Simulation summary

Formula & Symmetry & System & Method & Remark & Result \\
\hline
Li2Tl3NpS6 & C2/m & - & DFT-r2SCAN & - & distance between the nearest neptunium and sulfur atoms 2.49 Å; distance between the nearest lithium and sulfur atoms 2.67 Å; distance between the nearest thallium and sulfur atoms 3.05 Å \\
SrPt2InGe & P4/nmm, no. 129 & - & DFT-r2SCAN & - & partial DOS of Sr 4d states at EF per eV and Sr atom 0.46; partial DOS of Pt 5d states at EF per eV and Pt atom 0.32; partial DOS of In 5s states at EF per eV and In atom 0.054; partial DOS of In 5p states at EF per eV and In atom 0.60; partial DOS of Ge 4s states at EF per eV and Ge atom 0.062; partial DOS of Ge 4p states at EF per eV and Ge atom 0.45 \\
LaMgCuP2 & P3m1, no. 156 & at T = 300 K & DFT-r2SCAN & - & lattice thermal conductivity (kL) 2.1 W m-1 K-1; isotope-pure lattice thermal conductivity (LTC) 2.1 W m-1 K-1; lattice thermal conductivity of a polycrystal with 100 nm grains 1.7 W m-1 K-1; thermal diffusivity α (lattice only) 1.1 mm²/s; CV 1.84 MJ/(m³ K); heat-capacity-weighted phonon–phonon linewidth in per cent of frequency 3.4 \\
KPbCu2Br6 & P1, no. 1 & - & r2SCAN+rVV10 & - & DOS at EF with SOC 0.13 per eV per atom \\
cesium cyclopentadienide & Pnma, no. 62 & - & DFT-HSE06 & - & high-frequency dielectric constant 2.81; refractive index n 1.68; linear birefringence 0.039; reflectance in the transparent region below the gap 0.064; electronic part of the polarisability (αel) 12.0 Å³ per formula unit \\
CaBe2Ge2-type GdIr2Si2 & - & - & DFT-r2SCAN & - & modulus of elasticity in shear 73.9 GPa; Young's modulus E 196 GPa; Poisson ratio 0.33; density 11.9 g cm⁻³; inverse volume compressibility 191 GPa; universal elastic anisotropy index 0.01 \\
Cs2Li2HfSe4 & C222, no. 21 & - & r2SCAN+rVV10 & - & calculated smallest same-k valence-to-conduction gap with SOC 3.19 eV \\
Co2NiGa4 & I4/mmm & - & DFT-r2SCAN & - & number of 3d electrons per cobalt atom in filled states 8.0; normalized first moment of the occupied Co 3d projected density of states about EF -2.01 eV; number of 3d electrons per nickel atom in filled states 8.9; normalized first moment of the occupied Ni 3d projected density of states about EF -2.43 eV; number of 4s electrons per gallium atom in filled states 1.1; normalized first moment of the occupied Ga 4s projected density of states about EF -7.53 eV \\
YTaFe & P4/nmm, no. 129 & - & DFT-r2SCAN & - & Vzz at the Y nucleus 2.66 ×10²¹ V/m²; asymmetry parameter of the electric field gradient at Y 0.00; Vzz at the Ta nucleus 22.6 ×10²¹ V/m²; asymmetry parameter of the electric field gradient at Ta 0.00; abs(CQ) for Ta 1732 MHz; highest Ta NQR frequency 371 MHz \\
CeNdGeCl2 & P3m1 & - & r2SCAN+rVV10 & 4f levels left out & energy above hull (E_hull) 0.0 meV atom⁻¹; density 4.98 g cm⁻³; M_tot (excl. Nd 4f) 0.00 μB per formula unit \\
ordered LaI1.5Cl1.5 & P-6, no. 174 & - & r2SCAN with spin–orbit coupling & - & magnitude of the valence-band spin splitting 0.00 meV; magnitude of the conduction-band spin splitting 0.00 meV \\
Ni7Al3 & C2/m, no. 12 & - & DFT-r2SCAN & - & net magnetic moment μ 0.00 μ_B/atom \\